DFT results

Q: What does DFT-r2SCAN give for V4Pt in #166?
A: The formation enthalpy is -0.32 eV atom⁻¹.

Task: estimate the MS1 result for AgCu3Au3 in #107 (remark: doubtful: it includes the strain energy of another functional's geometry).
Answer: formation enthalpy -0.02 eV atom⁻¹

Q: What does PET-OMat-S (machine-learned potential) give for Zr2TaRh9 in #164?
A: The formation enthalpy is -0.67 eV atom⁻¹.

Q: What does rev-vdW-DF2 give for W3TaS2Se4Te2 in P3m1 (P3m1 order with 8% unlike pairs)?
A: The formation enthalpy is -0.55 eV atom⁻¹.

Q: What does DFT-r2SCAN give for CaGe2O5 in P-1?
A: The formation enthalpy is -2.22 eV atom⁻¹.

Q: What does MACE-MPA-0 (machine-learned potential) give for IrSn2 in #12?
A: The formation enthalpy is -0.24 eV atom⁻¹.

Q: What does DFT-r2SCAN give for La2MgRh2 in #71?
A: The formation enthalpy is -0.64 eV atom⁻¹.

Task: estimate the DFT-r2SCAN result for LiSc2TaN4 in Pbca.
Answer: formation enthalpy -1.70 eV atom⁻¹

Q: What does DFT-r2SCAN give for Al3TeS2 in #8?
A: The formation enthalpy is -0.82 eV atom⁻¹.

Task: estimate the r²SCAN+SOC result for NaPdSb in #194.
Answer: formation enthalpy -0.43 eV atom⁻¹

Task: estimate the DFT-r2SCAN result for Bi6Cr2O15 in #37.
Answer: formation enthalpy -1.56 eV atom⁻¹

Q: What does DFT-r2SCAN give for InWO4 in #31?
A: The formation enthalpy is -2.04 eV atom⁻¹.